First-principles data

Q: What does DFT-LDA give for an AgCs3K2Sb2(11-20) slab (R-3m, rhombohedral) (d_slab = 9.3 Å)?
A: The conduction band minimum below the vacuum level is 2.74 eV.

Q: What does r2SCAN meta-GGA give for an ordered CuInSe0.5S1.5(110) slab (C2, monoclinic) (top layer Cu, then S, from the bulk band edges)?
A: The conduction band minimum below the vacuum level is 5.00 eV.